Calculations on SrSnTeO₆ (P312) with HSE06 yield a calculated energy band gap of 4.7 eV.

With N12, we obtain for the (100) surface of tungsten boride W₂B₃ (Imm2) (9.1 Å film) a D(E) averaged from about 0.2 eV below to about 0.2 eV above E_F of 0.311 states/eV per atom.